Q: What does DFT (PBE) give for EuCo2P2 (I4/mmm)?
A: The magnetic moment is 0.00 μB per formula unit.

Task: estimate the r2SCAN meta-GGA result for orthorhombic MoB<sub>4</sub> (Immm, orthorhombic).
Answer: magnetic moment 0.00 μB per formula unit

Q: What does r2SCAN+rVV10 give for triclinic AgFeCl<sub>6</sub> (P-1, triclinic)?
A: The magnetic moment is 0.00 μB per formula unit.

Q: What does DFT (PBE) give for tetragonal Pb<sub>2</sub>SbVO<sub>6</sub> (P4/mmm, tetragonal) (remark: another spin order may be lower)?
A: The magnetic moment is 1.63 μB per formula unit.

Q: What does r2SCAN+rVV10 give for tetragonal ScZr<sub>2</sub>Te<sub>2</sub> (I4/mmm, tetragonal) (remark: the magnetic order is undecided)?
A: The magnetic moment is 0.57 μB per formula unit.

Task: estimate the r2SCAN+U result for monoclinic CrCl<sub>2</sub> (P2<sub>1</sub>/c, monoclinic).
Answer: magnetic moment 0.00 μB per formula unit

Q: What does B3LYP give for orthorhombic Ta<sub>3</sub>N<sub>3</sub>SeS<sub>2</sub> (Pmmn, orthorhombic)?
A: The magnetic moment is 0.00 μB per formula unit.

Q: What does r2SCAN meta-GGA give for D019 Mn<sub>3</sub>Ge?
A: The magnetic moment is 2.6 μB per formula unit.

Task: estimate the r2SCAN meta-GGA result for Rh3FeO6 (Cmmm) (remark: another spin order may be lower).
Answer: magnetic moment 4.43 μB per formula unit

Task: estimate the HSE06 hybrid DFT result for tetragonal FeMoS<sub>4</sub>Cl (P4/nmm, tetragonal).
Answer: magnetic moment 0.00 μB per formula unit

Q: What does r2SCAN+rVV10 give for KMgCl3 (Pm-3m)?
A: The magnetic moment is 0.00 μB per formula unit.

Task: estimate the r2SCAN+rVV10 result for tetragonal Cs<sub>4</sub>HgCdSn<sub>2</sub> (P4<sub>2</sub>/m, tetragonal).
Answer: magnetic moment 0.00 μB per formula unit